{"compound": "CoO2", "space_group": "Pnnm", "method": "DFT-r2SCAN", "conventional cell volume [Å³]": 50.64, "number of atoms in the cell": 6}
{"compound": "Pb2SnI6", "space_group": "R-3m", "method": "rev-vdW-DF2", "unit cell volume (hexagonal axes) [Å³]": 1130, "number of formula units Z": 3}
{"compound": "CaFeIrP2", "space_group": "I-4m2", "method": "DFT-PBEsol", "unit cell volume [Å³]": 147.2, "number of atoms in the cell": 10, "volume per atom [Å³]": 14.72}
{"compound": "PdSi6", "space_group": "Cmcm", "method": "DFT-r2SCAN", "unit cell volume (140 atoms) [Å³]": 2688, "volume per atom [Å³]": 19.20}
{"compound": "AlNbO4", "space_group": "Pnc2", "method": "DFT-r2SCAN", "unit cell volume (Z = 2) [Å³]": 121.1}
{"compound": "Sc3GaN4", "space_group": "C2/m", "method": "DFT-r2SCAN", "volume of the unit cell (16 atoms) [Å³]": 174.8}
{"compound": "Hf2TaNb2C5", "space_group": "C2/m", "method": "DFT-PBEsol", "unit cell volume (20 atoms) [Å³]": 228.5}
{"compound": "YHfSn", "space_group": "P4/nmm", "method": "DFT-r2SCAN", "volume of the unit cell (Z = 2) [Å³]": 155.0}